AuZn (P2/m) was studied in DFT (r2SCAN), where its C_abs/V of a small sphere in water (400–700 nm) equals 15 μm²/μm³ and its C_abs/V of a small sphere in water (700–1350 nm) equals 1.4 μm²/μm³.
Within r2SCAN, for the best-conducting or the mean polarisation, Li2AgIn (F-43m) is found to have a lowest plasmon excitation energy (polarization-averaged or polarized along the best-conducting direction) of 2.93 eV.
Within hybrid DFT (HSE06), BeGa2O4 (R-3) is found to have a calculated band gap Eg of 5.00 eV.
InPSe2S2 (P1) was studied in r2SCAN+rVV10, where its shortest P–S bond length equals 2.05 Å, its shortest P–Se bond length equals 2.21 Å and its shortest In–S bond length equals 2.51 Å.
Within r2SCAN+rVV10, C6H6CoN8O4 (C2/c) is found to have an elastic stiffness C44 of 17.1 GPa, an elastic stiffness C55 of 20.4 GPa, an elastic stiffness C66 of 17.0 GPa, an elastic stiffness C15 of 7.5 GPa, an elastic stiffness C25 of 1.6 GPa and an elastic stiffness C35 of -4.2 GPa.
K4H3F (I4/mmm) was studied in r2SCAN+D3(BJ), where its mean atomic volume equals 20.8 Å³/atom.
Within DFT (r2SCAN), Hf5ZnIn3 (P6_3/mcm) is found to have a N(EF) of 0.60 per eV per atom.
ordered W0.5Mo0.5 (P4/nmm) was studied in DFT (r2SCAN), where its intraband plasma frequency equals 7.30 eV, its root-mean-square Fermi velocity equals 8.72 ×10⁵ m/s, its interconnect figure of merit ρλ equals 8.82 ×10⁻¹⁶ Ω m², its plasma frequency along the direction where it is lowest equals 7.27 eV, its largest principal value of ωp equals 7.35 eV and its resistivity × MFP along the best axis equals 8.50 ×10⁻¹⁶ Ω m².